Calculations on Ni3Ir (space group Pnma) with r²SCAN yield a C11 of 431 GPa, a C12 of 146 GPa, a C13 of 175 GPa, a C22 of 442 GPa, a C23 of 131 GPa and a C33 of 423 GPa. With r2SCAN+U, we obtain for MnAl2TeO8 (space group Cmmm) a C44 of 157 GPa, a C55 of 144 GPa and a C66 of 64.6 GPa. With r2SCAN+rVV10, we obtain for ordered Mg0.5Hg0.5Se (space group I-42d) a C11 of 61.4 GPa, a C12 of 45.9 GPa, a C13 of 46.3 GPa, a C33 of 64.3 GPa, a C44 of 21.9 GPa and a C66 of 21.8 GPa. With r²SCAN, we obtain for AgCd2GaS4 (space group Pmn21) a C11 of 88.0 GPa, a C12 of 52.3 GPa, a C13 of 46.0 GPa, a C22 of 87.6 GPa, a C23 of 46.0 GPa and a C33 of 103 GPa. Calculations on Fe3NiP2 (space group Pmc21) with r²SCAN yield a C44 of 97.7 GPa, a C55 of 114 GPa and a C66 of 91.4 GPa. With r²SCAN, we obtain for LaYPt2 (space group Amm2) a C44 of 24.9 GPa, a C55 of 43.0 GPa and a C66 of 36.9 GPa. With r²SCAN, we obtain for Sr3Ca4Sn3N2 (space group Cmmm) a C11 of 96.9 GPa, a C12 of 29.5 GPa, a C13 of 21.3 GPa, a C22 of 80.0 GPa, a C23 of 20.1 GPa and a C33 of 104 GPa. Calculations on La3Pd3Pt (space group Imm2) with r²SCAN yield a C11 of 110 GPa, a C12 of 65.9 GPa, a C13 of 59.6 GPa, a C22 of 111 GPa, a C23 of 73.5 GPa and a C33 of 102 GPa.